Computed values

Task: estimate the GGA-PBE result for Bi2 Ca1 Mg2 [P-3m1].
Answer: volume of the unit cell 153.3 Å³ and number of atoms in the cell 5

Task: estimate the r²SCAN result for Zr2TaMoSi4 [Pmm2].
Answer: volume of the unit cell (8 atoms) 134.7 Å³ and volume per atom 16.84 Å³

Task: estimate the r²SCAN result for Fe4AlGe3 [R3].
Answer: cell volume V (hexagonal axes) 308.9 Å³ and number of formula units Z 3

Task: estimate the r²SCAN result for Al8 Hf2 Ni1 [P4/mmm].
Answer: unit cell volume 178.3 Å³ and number of formula units Z 1

Q: What does r2SCAN+rVV10 give for Ag2Cd3Cl8 [C2/m]?
A: The cell volume V (26 atoms) is 628.4 Å³.

Task: estimate the r2SCAN+rVV10 result for Li2 O7 Sr1 Ta2 [I4/mmm].
Answer: unit cell volume (Z = 2) 279.6 Å³ and volume per atom 11.65 Å³

Q: What does GGA-PBEsol give for Si2 Ta1 Zr1 [Pmmm]?
A: The unit-cell volume is 65.75 Å³ and the number of atoms in the cell is 4.

Task: estimate the PBE+D3(BJ) result for CsCl-type LiAg [Pm-3m].
Answer: unit cell volume (Z = 1) 29.22 Å³

Task: estimate the EAM (force field) result for hexagonal close-packed Ni.
Answer: volume of the conventional unit cell (2 atoms) 21.99 Å³

Q: What does r2SCAN+rVV10 give for NdHf3S6 [C2/m]?
A: The unit cell volume is 443.2 Å³, the number of atoms in the cell is 20 and the volume per atom is 22.16 Å³.

Task: estimate the GGA-PBEsol result for Be1 Se1 Te1 Zn1 [P3m1].
Answer: unit cell volume (Z = 1) 89.48 Å³

Q: What does GFN1-xTB (tight binding) give for InGaAlP3 [Imm2]?
A: The unit cell volume is 277.7 Å³, the number of atoms in the cell is 12 and the volume per atom is 23.14 Å³.

Task: estimate the r2SCAN+rVV10 result for Ba3CaI8 [Cm].
Answer: volume of the unit cell (24 atoms) 1094 Å³ and volume per atom 45.58 Å³

Q: What does r2SCAN+U give for F5 Na1 V2 [I4mm]?
A: The volume of the unit cell is 230.4 Å³ and the number of atoms in the cell is 16.

Q: What does r2SCAN+rVV10 give for Br7 Ce1 K3 [Cm]?
A: The unit cell volume (Z = 2) is 778.6 Å³.

Q: What does HSE give for Au2 Cd2 La1 [Fmmm]?
A: The unit cell volume (Z = 4) is 474.3 Å³.

Q: What does DFT-LDA give for Al4 N1 P3 [Amm2]?
A: The unit cell volume (Z = 2) is 275.6 Å³.

Task: estimate the r²SCAN result for Fe6 Ga6 Hf1 [Immm].
Answer: volume of the conventional unit cell 359.6 Å³ and number of formula units Z 2

Task: estimate the r²SCAN result for O5 Se1 Ti1 [Pnma].
Answer: unit-cell volume 417.8 Å³ and number of formula units Z 4

Q: What does r2SCAN+rVV10 give for Mn3ZrS5 [Pmmm]?
A: The unit cell volume is 178.6 Å³ and the number of formula units Z is 1.

Q: What does r²SCAN give for Au1 Ge1 Y1 [P6_3mc]?
A: The volume of the conventional unit cell is 125.6 Å³ and the number of atoms in the cell is 6.

Task: estimate the GGA-PBEsol result for Co1 Ir3 Sc6 Sn2 [I4mm].
Answer: unit cell volume (Z = 2) 433.1 Å³

Task: estimate the r2SCAN+rVV10 result for TlAgPuBr6 [P-31c].
Answer: unit cell volume 624.2 Å³, number of formula units Z 2 and volume per atom 34.68 Å³

Q: What does r2SCAN+rVV10 give for Sb17S27 [P1]?
A: The volume of the conventional unit cell is 1089 Å³, the number of atoms in the cell is 44 and the volume per atom is 24.74 Å³.

Task: estimate the r²SCAN result for CsCo20As6 [P-3m1].
Answer: volume of the unit cell 369.1 Å³, number of formula units Z 1 and volume per atom 13.67 Å³

Q: What does Stillinger-Weber (force field) give for Hg4SeTe3 [Pm]?
A: The cell volume V (8 atoms) is 257.9 Å³.

Task: estimate the HSE result for Cl6 Cs2 Li1 Sb1 [Fm-3m].
Answer: unit cell volume (Z = 4) 1181 Å³

Task: estimate the HSE result for LaIrGe3 [I4mm].
Answer: conventional cell volume 198.0 Å³, number of atoms in the cell 10 and volume per atom 19.80 Å³

Q: What does r²SCAN give for MgAt2O6 [P21]?
A: The unit-cell volume is 254.3 Å³ and the number of formula units Z is 2.

Task: estimate the r2SCAN+rVV10 result for half-Heusler MgNiSb [F-43m].
Answer: unit cell volume 217.4 Å³ and number of formula units Z 4

Q: What does GGA-PBEsol give for Tl2SbBi [I-42d]?
A: The volume of the unit cell (Z = 4) is 615.7 Å³.

Q: What does GGA-PBEsol give for Al3 Cu1 Ru2 [P3m1]?
A: The conventional cell volume is 83.13 Å³ and the number of formula units Z is 1.